First-principles data

Task: estimate the TPSS result for rocksalt SeZr (Fm-3m).
Answer: conventional cell volume 164.3 Å³ and number of atoms in the cell 8

Task: estimate the MS-PBEl result for AsRhTi (P-62m).
Answer: unit cell volume (9 atoms) 134.6 Å³ and volume per atom 14.95 Å³

Task: estimate the rVV10 result for Mo4Te5S3 (Cm).
Answer: volume of the unit cell 566.9 Å³ and number of atoms in the cell 24

Task: estimate the DFT-PBEsol result for KLaO6Ti2 (Amm2).
Answer: unit cell volume 235.8 Å³ and number of formula units Z 2

Q: What does PET-MAD-S 1.6 (machine-learned potential) give for BeSe3TeZn3 (R3m)?
A: The unit cell volume (hexagonal axes) is 546.8 Å³, the number of formula units Z is 3 and the volume per atom is 22.78 Å³.

Q: What does DFT-r2SCAN give for Ni3S2Se2Ti (Cmm2)?
A: The volume of the unit cell (16 atoms) is 313.8 Å³ and the volume per atom is 19.61 Å³.

Task: estimate the rVV10 result for ScBrI2 (C2/m).
Answer: unit cell volume (Z = 4) 561.8 Å³

Task: estimate the GFN1-xTB (tight binding) result for MoS4Se2W2 (P-3m1).
Answer: unit cell volume (9 atoms) 154.5 Å³ and volume per atom 17.17 Å³

Q: What does PBE+D3(BJ) give for Sb2Te3 (R-3m)?
A: The volume of the unit cell (hexagonal axes) is 471.7 Å³ and the number of formula units Z is 3.

Q: What does PET-MAD-S 1.6 (machine-learned potential) give for FrNa2O4Ta (I-42m)?
A: The conventional cell volume (16 atoms) is 303.1 Å³ and the volume per atom is 18.95 Å³.

Q: What does DFT-PBEsol give for AlLa2NiO6 (P4/mmm)?
A: The unit cell volume (Z = 1) is 108.3 Å³.

Q: What does DFT-PBE give for W10RuNi4 (P42/mnm)?
A: The unit cell volume is 435.9 Å³, the number of atoms in the cell is 30 and the volume per atom is 14.53 Å³.

Task: estimate the DFT-r2SCAN result for CuHfPd2 (Pmmn).
Answer: cell volume V 122.1 Å³ and number of atoms in the cell 8

Q: What does DFT-PBEsol give for AuNi2Zn (I-4m2)?
A: The unit cell volume (Z = 2) is 101.0 Å³ and the volume per atom is 12.63 Å³.

Task: estimate the DFT-r2SCAN result for ReSiW (Pnma).
Answer: unit cell volume (Z = 4) 172.8 Å³ and volume per atom 14.40 Å³

Task: estimate the r2SCAN+rVV10 result for B2Cs2CuO5 (Cc).
Answer: cell volume V 618.4 Å³ and number of atoms in the cell 40